{"formula": "Ca2TeO5", "sg": "C2/c", "case": "at 600 K", "xc": "r2SCAN meta-GGA", "intragranular κ_lat along the a axis (grain size 100 nm) [W m⁻¹ K⁻¹]": 2.2, "lattice thermal conductivity along the b axis within a single 100 nm grain [W m⁻¹ K⁻¹]": 2.1, "lattice contribution to the thermal conductivity along c within one grain of size 100 nm [W m⁻¹ K⁻¹]": 3.0}
{"formula": "alpha-TaO(PO4)", "case": "at 600 kelvin", "xc": "r2SCAN meta-GGA", "intragranular κ_lat along the a axis (grain size 100 nm) [W m⁻¹ K⁻¹]": 4.5, "lattice thermal conductivity along the b axis within a single 100 nm grain [W m⁻¹ K⁻¹]": 4.5, "lattice contribution to the thermal conductivity along c within one grain of size 100 nm [W m⁻¹ K⁻¹]": 4.2}
{"formula": "Al2WO6", "sg": "P-31m", "case": "at 300 kelvin", "xc": "r2SCAN meta-GGA", "intragranular κ_lat along the a axis (grain size 100 nm) [W m⁻¹ K⁻¹]": 13, "lattice thermal conductivity along the b axis within a single 100 nm grain [W m⁻¹ K⁻¹]": 13, "lattice contribution to the thermal conductivity along c within one grain of size 100 nm [W m⁻¹ K⁻¹]": 14}
{"formula": "double perovskite Eu2HoTaO6", "case": "at 300 kelvin", "xc": "r2SCAN meta-GGA", "intragranular κ_lat along the a axis (grain size 100 nm) [W m⁻¹ K⁻¹]": 2.6, "lattice thermal conductivity along the b axis within a single 100 nm grain [W m⁻¹ K⁻¹]": 2.7, "lattice contribution to the thermal conductivity along c within one grain of size 100 nm [W m⁻¹ K⁻¹]": 2.7}
{"formula": "VO(AsO4)", "sg": "P21/c", "case": "at 300 K", "xc": "r2SCAN+rVV10", "intragranular κ_lat along the a axis (grain size 100 nm) [W m⁻¹ K⁻¹]": 7.2, "lattice thermal conductivity along the b axis within a single 100 nm grain [W m⁻¹ K⁻¹]": 1.8, "lattice contribution to the thermal conductivity along c within one grain of size 100 nm [W m⁻¹ K⁻¹]": 6.7}
{"formula": "Ba3MnRu2O9", "sg": "P-3m1", "case": "at 600 kelvin", "xc": "r2SCAN+U", "intragranular κ_lat along the a axis (grain size 100 nm) [W m⁻¹ K⁻¹]": 2.2, "lattice thermal conductivity along the b axis within a single 100 nm grain [W m⁻¹ K⁻¹]": 2.2, "lattice contribution to the thermal conductivity along c within one grain of size 100 nm [W m⁻¹ K⁻¹]": 2.0}
{"formula": "KSmF4", "sg": "Pnma", "case": "at 600 kelvin", "xc": "r2SCAN meta-GGA", "intragranular κ_lat along the a axis (grain size 100 nm) [W m⁻¹ K⁻¹]": 1.4, "lattice thermal conductivity along the b axis within a single 100 nm grain [W m⁻¹ K⁻¹]": 2.0, "lattice contribution to the thermal conductivity along c within one grain of size 100 nm [W m⁻¹ K⁻¹]": 0.94}
{"formula": "EuCrTeO6", "sg": "P-31c", "case": "at 300 K", "xc": "r2SCAN meta-GGA", "intragranular κ_lat along the a axis (grain size 100 nm) [W m⁻¹ K⁻¹]": 6.4, "lattice thermal conductivity along the b axis within a single 100 nm grain [W m⁻¹ K⁻¹]": 6.4, "lattice contribution to the thermal conductivity along c within one grain of size 100 nm [W m⁻¹ K⁻¹]": 4.8}
{"formula": "MnSiO3", "sg": "Pbcn", "case": "at 300 kelvin", "xc": "r2SCAN+U", "intragranular κ_lat along the a axis (grain size 100 nm) [W m⁻¹ K⁻¹]": 1.3, "lattice thermal conductivity along the b axis within a single 100 nm grain [W m⁻¹ K⁻¹]": 1.2, "lattice contribution to the thermal conductivity along c within one grain of size 100 nm [W m⁻¹ K⁻¹]": 4.0}
{"formula": "Sr2CoRuO6", "sg": "C2/m", "case": "at 300 K", "xc": "r2SCAN+U", "intragranular κ_lat along the a axis (grain size 100 nm) [W m⁻¹ K⁻¹]": 3.1, "lattice thermal conductivity along the b axis within a single 100 nm grain [W m⁻¹ K⁻¹]": 3.6, "lattice contribution to the thermal conductivity along c within one grain of size 100 nm [W m⁻¹ K⁻¹]": 3.7}
{"formula": "α-P3N5", "sg": "C2/c", "case": "at 300 K", "xc": "r2SCAN meta-GGA", "intragranular κ_lat along the a axis (grain size 100 nm) [W m⁻¹ K⁻¹]": 9.9, "lattice thermal conductivity along the b axis within a single 100 nm grain [W m⁻¹ K⁻¹]": 6.4, "lattice contribution to the thermal conductivity along c within one grain of size 100 nm [W m⁻¹ K⁻¹]": 8.6}
{"formula": "BaMg2F6", "sg": "P4/mmm", "case": "at 300 K", "xc": "r2SCAN meta-GGA", "intragranular κ_lat along the a axis (grain size 100 nm) [W m⁻¹ K⁻¹]": 3.4, "lattice thermal conductivity along the b axis within a single 100 nm grain [W m⁻¹ K⁻¹]": 3.4, "lattice contribution to the thermal conductivity along c within one grain of size 100 nm [W m⁻¹ K⁻¹]": 1.6}